Calculated properties

When BaLa2O4 (Fd-3m) is calculated with HSE06 hybrid DFT, the unit cell volume is 1146 Å³ and the number of formula units Z is 8.

We ran rev-vdW-DF2 on GaSb (No. 205) and found that its cell volume V is 429.1 Å³ and its number of atoms in the cell is 16.